Computed values

formula; space group; theory; remark; Pugh's ductility index (B/G); longitudinal sound velocity vL [km/s]; transverse sound velocity [km/s]; average elastic wave velocity vm [km/s]; θD [K]; minimum phonon thermal conductivity [W m⁻¹ K⁻¹]
MgAu2ZnGa; P3m1; r2SCAN; metallic, and in good metals electrons carry most of the heat; 2.97; 3.68; 1.77; 2.00; 226; 0.58
Sr4LaIn5; P4/mmm, No. 123; r2SCAN; metallic, and in good metals electrons carry most of the heat; 1.63; 3.39; 1.97; 2.18; 203; 0.40